AuHgPbAs₂ (space group Cm, no. 8) | PET-MAD-S 1.6 (machine-learned potential) | volume of the conventional unit cell (20 atoms) 495.3 Å³
NaHF₂ (space group R3̄m, no. 166) | PBE+D4 | unit cell volume (hexagonal axes, Z = 3) 146.0 Å³ | volume per atom 12.17 Å³
HgCdTe₂ (space group Pmn2₁, no. 31) | r²SCAN+rVV10 | cell volume V 277.5 Å³ | number of formula units Z 2 | volume per atom 34.69 Å³
IrTe2 (space group C2/m) | optB88-vdW | cell volume (Z = 6) 460.2 Å³
MgPb₂Zn₅Te₈ (space group P3m1, no. 156) | PET-MAD-S 1.6 (machine-learned potential) | conventional cell volume 527.2 Å³ | number of formula units Z 1 | volume per atom 32.95 Å³
Mn₂CoNiP₂ (space group Pmn2₁, no. 31) | MACE-MPA-0 (machine-learned potential) | unit cell volume 135.9 Å³ | number of atoms in the cell 12 | volume per atom 11.33 Å³
Mn₂SnO₅ (space group Cmcm, no. 63) | PBE+U | unit cell volume (Z = 4) 413.1 Å³
WMoO₆ (space group P2₁/m, no. 11) | PET-MAD-S 1.6 (machine-learned potential) | cell volume V 225.4 Å³ | number of formula units Z 2
SrTiO₃ (space group R3m, no. 160) | DFT (PBEsol) | cell volume V (hexagonal axes, Z = 3) 177.7 Å³ | volume per atom 11.85 Å³
Cs₇K₅In₂As₆ (space group Pm, no. 6) | PET-OMat-S (machine-learned potential) | volume of the unit cell 843.3 Å³ | number of atoms in the cell 20
double perovskite Cs2NaMoCl6 (space group Fm-3m) | DFT (PBE) | volume of the conventional unit cell 1189 Å³ | number of atoms in the cell 40
Fe₂TiO₅ (space group Cmc2₁, no. 36) | r²SCAN+U | unit cell volume 366.1 Å³ | number of formula units Z 4